{"formula": "Sr3CoC3PN2", "sg": "Pm", "xc": "GGA-PBEsol", "cell volume [Å³]": 372.2, "number of atoms in the cell": 20}
{"formula": "TaYMg2O6", "sg": "P4/mmm", "xc": "SevenNet-l3i5 (machine-learned potential)", "cell volume (Z = 1) [Å³]": 141.3}